Simulation summary

Compound & Symmetry & System & Method & Remark & Result \\
\hline
Tl3RhPa2Se6 & No. 12 & - & r2SCAN+rVV10 & - & average volume per atom 25.4 Å³ per atom \\
La2Tc3O9 & No. 197 & - & HSE & - & E_form -2.33 eV atom⁻¹ \\
CuC3N3H4Cl & No. 2 & - & r2SCAN+rVV10 & - & shear modulus of elasticity 10.8 GPa; Young's modulus (Y) 28.2 GPa; Poisson ratio 0.31; density 2.33 g/cm^3; bulk modulus 15.0 GPa; universal elastic anisotropy (A_U) 13 \\
C10H7F3O3 & No. 2 & - & r2SCAN+rVV10 shifted to the HSE06 gap & - & static index of refraction (electronic only) 1.69; electronic dielectric constant 2.87; refractive index n (λ = 589 nm) 1.74; birefringence in the long-wavelength limit 0.349; optical anisotropy Δn (589 nm) 0.411; constringence 19 \\
Sr4MgAg3 & Pmm2 & - & r²SCAN & - & absorption cross section per unit volume of a small sphere in water from 400 to 700 nm 51 μm²/μm³; absorption cross section per unit volume of a small sphere in water from 700 to 1350 nm 5.8 μm²/μm³ \\
V3Pd2Pt3 & No. 71 & - & r²SCAN & - & logarithmic volume derivative of the magnetic moment 2.26; bulk modulus 197 GPa \\
ordered Cd0.75Zn0.25Te & No. 215 & - & HSE06+D3 & - & calculated bandgap energy 1.83 eV \\
Cr3Pt & Pm-3n & (100) surface, ending in half a plane of Cr over Cr2Pt & r²SCAN & - & E_vac − E_F 4.26 eV \\
BaLa2Sc2O7 & No. 136 & potassium atom occupying a barium lattice site & HSE & further charges may be stable & (1+/0) defect level above the top of the valence band 0.44 eV; (1+/0) defect level below the bottom of the conduction band 4.89 eV; (0/1-) defect level above the top of the valence band 0.46 eV; (0/1-) defect level below the bottom of the conduction band 4.87 eV \\
MgTa2B6 & No. 191 & - & r²SCAN & - & resistivity × MFP, worst axis 23.7 ×10⁻¹⁶ Ω m² \\
C14H20CuN4O12Zn & P-1 & - & r2SCAN+rVV10 & - & unsigned quadrupole coupling constant (QCC) of Zn 10.4 MHz; highest nuclear quadrupole resonance frequency of zinc 2.91 MHz \\
YAl3N4 & No. 121 & - & SevenNet-l3i5 (machine-learned potential) & - & average volume per atom 12.4 Å³ per atom \\